Calculations on Te vacancy in K2MgSiTe4 in I-42m with the study of a defect in HSE06 (with r²SCAN's lattice and size correction) yield a HSE06 donor ionization energy of 1.03 eV and a depth of the deepest anion vacancy level from the nearest band edge (HSE06) of 1.03 eV.

With the study of a defect in HSE06 (with r²SCAN's lattice and size correction), we obtain for Ge on Sb's site in InSbSe3 in Pnma a HSE06 donor ionization energy of 1.06 eV, a HSE06 acceptor ionisation energy of the defect, measured from the top of the valence band of 0.66 eV and a deepest defect level from the nearest band edge (HSE06) of 0.66 eV.